DFT results

1. Sn2GaTi5 (space group I4/mcm): DFT (r2SCAN) average QTAIM atomic volume of Ti 13.0 Å3, average QTAIM atomic volume of Ga 20.9 Å3, average QTAIM atomic volume of Sn 28.5 Å3
2. RuNiS4 (space group P21/c): DFT (r2SCAN) average QTAIM atomic volume of Ni 10.4 Å3, average QTAIM atomic volume of Ru 13.8 Å3, average QTAIM atomic volume of S 16.6 Å3
3. AuIrLa3 (space group Cmcm): DFT (r2SCAN) average QTAIM atomic volume of La 26.6 Å3, average QTAIM atomic volume of Ir 34.2 Å3, average QTAIM atomic volume of Au 38.0 Å3
4. LaMgGeH (space group P4/nmm): DFT (r2SCAN) average QTAIM atomic volume of La 22.3 Å3, average QTAIM atomic volume of Mg 6.9 Å3, average QTAIM atomic volume of Ge 38.5 Å3, average QTAIM atomic volume of H 8.3 Å3
5. Au3SnBi2 (space group Cmcm): r2SCAN+rVV10 average QTAIM atomic volume of Au 23.5 Å3, average QTAIM atomic volume of Sn 21.9 Å3, average QTAIM atomic volume of Bi 26.9 Å3
6. Ga5Er3O12 garnet: DFT (r2SCAN) average QTAIM atomic volume of Er 12.2 Å3, average QTAIM atomic volume of Ga 8.0 Å3, average QTAIM atomic volume of O 12.6 Å3
7. PdRhFe (space group I4mm): DFT (r2SCAN) average QTAIM atomic volume of Fe 10.1 Å3, average QTAIM atomic volume of Rh 15.8 Å3, average QTAIM atomic volume of Pd 16.0 Å3
8. alpha-yttrium sulfofluoride (space group P4/nmm): DFT (r2SCAN) average QTAIM atomic volume of Y 12.9 Å3, average QTAIM atomic volume of S 24.2 Å3, average QTAIM atomic volume of F 11.5 Å3
9. Ga4Ag5Sr2 (space group Fmmm): DFT (r2SCAN) average QTAIM atomic volume of Sr 20.3 Å3, average QTAIM atomic volume of Ag 23.6 Å3, average QTAIM atomic volume of Ga 20.2 Å3
10. ZnIrRhHf (space group F-43m): DFT (r2SCAN) average QTAIM atomic volume of Hf 11.7 Å3, average QTAIM atomic volume of Rh 17.5 Å3, average QTAIM atomic volume of Ir 20.7 Å3, average QTAIM atomic volume of Zn 11.2 Å3
11. Ga6Fe6Mn (space group Immm): DFT (r2SCAN) average QTAIM atomic volume of Mn 13.0 Å3, average QTAIM atomic volume of Fe 12.2 Å3, average QTAIM atomic volume of Ga 15.3 Å3
12. C14H11F6N2OP (space group P-1): r2SCAN+rVV10 average QTAIM atomic volume of C 10.1 Å3, average QTAIM atomic volume of H 5.5 Å3, average QTAIM atomic volume of P 2.1 Å3, average QTAIM atomic volume of O 18.0 Å3, average QTAIM atomic volume of N 12.4 Å3, average QTAIM atomic volume of F 14.6 Å3
13. trigonal elemental selenium: r2SCAN+rVV10 average QTAIM atomic volume of Se 26.9 Å3
14. Al8Cu4Mg (space group I4/mmm): DFT (r2SCAN) average QTAIM atomic volume of Mg 6.6 Å3, average QTAIM atomic volume of Cu 19.3 Å3, average QTAIM atomic volume of Al 13.5 Å3
15. GaMn3Cr2 (space group P4/mmm): DFT (r2SCAN) average QTAIM atomic volume of Cr 13.7 Å3, average QTAIM atomic volume of Mn 14.0 Å3, average QTAIM atomic volume of Ga 16.8 Å3
16. Sn2InGeTe4 (space group P2/m): r2SCAN+rVV10 average QTAIM atomic volume of In 22.8 Å3, average QTAIM atomic volume of Sn 25.2 Å3, average QTAIM atomic volume of Ge 21.2 Å3, average QTAIM atomic volume of Te 35.7 Å3
17. V2YLuO8 (space group I-4m2): DFT (r2SCAN) average QTAIM atomic volume of Lu 11.5 Å3, average QTAIM atomic volume of Y 11.9 Å3, average QTAIM atomic volume of V 7.4 Å3, average QTAIM atomic volume of O 14.8 Å3
18. Zr3Hf3GeSb2 (space group P-62m): DFT (r2SCAN) average QTAIM atomic volume of Hf 19.2 Å3, average QTAIM atomic volume of Zr 17.0 Å3, average QTAIM atomic volume of Ge 23.5 Å3, average QTAIM atomic volume of Sb 30.7 Å3
19. PdIr2Mg3Y3 (space group P-62m): DFT (r2SCAN) average QTAIM atomic volume of Y 16.1 Å3, average QTAIM atomic volume of Mg 7.2 Å3, average QTAIM atomic volume of Ir 38.3 Å3, average QTAIM atomic volume of Pd 40.2 Å3
20. Pt3LaGe2 (space group P63/mmc): DFT (r2SCAN) average QTAIM atomic volume of La 21.2 Å3, average QTAIM atomic volume of Pt 19.9 Å3, average QTAIM atomic volume of Ge 15.9 Å3
21. Cs2NaAlAs2 (space group Ibam): r2SCAN+rVV10 average QTAIM atomic volume of Cs 38.9 Å3, average QTAIM atomic volume of Na 9.8 Å3, average QTAIM atomic volume of Al 8.2 Å3, average QTAIM atomic volume of As 43.4 Å3
22. AlSc3Se6 (space group Cmc21): DFT (r2SCAN) average QTAIM atomic volume of Sc 11.3 Å3, average QTAIM atomic volume of Al 6.3 Å3, average QTAIM atomic volume of Se 31.7 Å3
23. NbAlSr4O8 (space group P21/c): DFT (r2SCAN) average QTAIM atomic volume of Sr 16.8 Å3, average QTAIM atomic volume of Al 3.6 Å3, average QTAIM atomic volume of Nb 8.8 Å3, average QTAIM atomic volume of O 15.6 Å3
24. Al4GaFe15 (space group P4/mmm): DFT (r2SCAN) average QTAIM atomic volume of Fe 13.2 Å3, average QTAIM atomic volume of Ga 13.0 Å3, average QTAIM atomic volume of Al 7.6 Å3
25. titanite-type MnSi2O5: r2SCAN+U average QTAIM atomic volume of Mn 10.3 Å3, average QTAIM atomic volume of Si 2.6 Å3, average QTAIM atomic volume of O 12.4 Å3
26. ReAg3Cl7 (space group Cm): r2SCAN+rVV10 average QTAIM atomic volume of Ag 21.6 Å3, average QTAIM atomic volume of Re 13.3 Å3, average QTAIM atomic volume of Cl 26.2 Å3
27. TaBa2O3N (space group Immm): DFT (r2SCAN) average QTAIM atomic volume of Ba 23.7 Å3, average QTAIM atomic volume of Ta 9.3 Å3, average QTAIM atomic volume of O 14.4 Å3, average QTAIM atomic volume of N 13.6 Å3
28. AlZn8Pt6 (space group R-3): DFT (r2SCAN) average QTAIM atomic volume of Pt 21.9 Å3, average QTAIM atomic volume of Zn 12.9 Å3, average QTAIM atomic volume of Al 5.8 Å3
29. Ac2InSbO7 (space group Imma): DFT (r2SCAN) average QTAIM atomic volume of In 12.4 Å3, average QTAIM atomic volume of Ac 21.0 Å3, average QTAIM atomic volume of Sb 9.5 Å3, average QTAIM atomic volume of O 14.4 Å3
30. TaSnF7 (space group P21/m): DFT (r2SCAN) average QTAIM atomic volume of Sn 20.0 Å3, average QTAIM atomic volume of Ta 8.6 Å3, average QTAIM atomic volume of F 13.6 Å3
31. Ni2Ra2CsF9 (space group R3m): r2SCAN+U average QTAIM atomic volume of Cs 28.2 Å3, average QTAIM atomic volume of Ra 25.9 Å3, average QTAIM atomic volume of Ni 8.8 Å3, average QTAIM atomic volume of F 13.5 Å3
32. LaCe2Pd4Si4 (space group Immm): DFT (r2SCAN) average QTAIM atomic volume of La 21.7 Å3, average QTAIM atomic volume of Ce 20.6 Å3, average QTAIM atomic volume of Pd 21.3 Å3, average QTAIM atomic volume of Si 18.2 Å3